We ran r2SCAN+rVV10 on Ca5YSe6 [C2/m] and found that its lightness (L*) is 42, its CIELAB a* is -2, its b* (CIELAB color) is -9 and its C*ab is 9.
When Sc4PdAg2Al [R-3m] is calculated with r2SCAN, the lightness (L*) is 73, the CIELAB a* is 0.00, the b* (CIELAB color) is 2 and the C*ab is 2.
When Ir2CoSi [Cmcm] is calculated with r2SCAN, the lightness (L*) is 77, the CIELAB a* is 0.00, the b* (CIELAB color) is 1 and the C*ab is 1.
When Sr2Ir3PdAs4 [P-4m2] is calculated with r2SCAN, the lightness (L*) is 71, the CIELAB a* is 7, the b* (CIELAB color) is 5 and the C*ab is 9.